Computed values

Crystal	Space group	Case	Theory	Remark	Result
LaIrSi	P4/nmm	-	r2SCAN meta-GGA	-	distance to the next valence band 0.59 eV
ordered Sn0.5Ge2.5C	Cmm2	-	r2SCAN meta-GGA	without LO-TO splitting	highest zone-center phonon 549 cm⁻¹
Li3PaV2S6	C2/m	-	r2SCAN meta-GGA	-	energy above hull 0.0 meV/atom; cohesive energy 4.79 eV/atom; density 4.30 g/cm³; formation energy with spin-orbit coupling -1.615 eV/atom
Sc6Al2CN	Fm-3m	-	PET-OMAD-S (machine-learned potential)	-	lowest optical phonon at the zone centre (negative if imaginary) 97.76 cm⁻¹
Pt2Ni3Al5	P4/mmm	-	HSE06 hybrid DFT	-	calculated band gap 0.00 eV
Cu3VTe3Se	R3m	-	r2SCAN meta-GGA	-	elastic constant (C11) 68.4 GPa; elastic constant (C12) 23.0 GPa; elastic constant (C13) 19.8 GPa; elastic constant (C33) 59.1 GPa; elastic constant (C44) 20.6 GPa; elastic constant (C14) 0.6 GPa
Y3CoGa3Ge2	P-62m	-	r2SCAN meta-GGA	metallic, and in good metals electrons carry most of the heat	bulk over shear modulus 1.37; longitudinal sound speed 5.13 km/s; transverse sound speed 3.12 km/s; mean sound speed 3.45 km/s; Debye temperature 384 K; minimum lattice thermal conductivity 0.89 W/(m K)
P63mc ZnO(11-20) on P4/nmm SnO(001)	-	-	r²SCAN+rVV10	-	work of separation 0.759 J/m²; shortest distance across 2.74 Å; interface dipole 1.16 eV
TiIrBi	F-43m	-	r2SCAN meta-GGA	-	bulk over shear modulus 2.92; longitudinal sound speed 4.27 km/s; transverse sound speed 2.07 km/s; mean sound speed 2.32 km/s; Debye temperature 253 K; minimum lattice thermal conductivity 0.62 W/(m K)
R-3m PtCoO2(01-12) on I-42d AgInS2(101)	-	-	r²SCAN+rVV10	this method failed a lab check: work of separation	work of separation 1.19 J/m²
Zn2Ti3O8	P4332	fluorine incorporated on the oxygen sublattice, reduced coordinates (0.11, 0.14, 0.39), position 24e	r²SCAN with HSE06 band edges	further charges may be stable	emission width at 300 K (hole capture at charge 0) 0.61 eV
SnAu	-	slab cut parallel to the (110) plane, about 15 Å thick, with bismuth in place of the outermost tin	sX-LDA	-	work function 4.37 eV